Calculations on Rb4Bi4O11F [I4/mmm] with r2SCAN+rVV10, from the Fermi surface yield a mean plasma frequency of 2.97 eV. With r2SCAN, from the Fermi surface, we obtain for GaSn2Bi intermetallic [I-42d] a mean plasma frequency of 1.48 eV. Calculations on Y6MgRh2 intermetallic [Immm] with r2SCAN, from the Fermi surface yield a mean plasma frequency of 1.57 eV.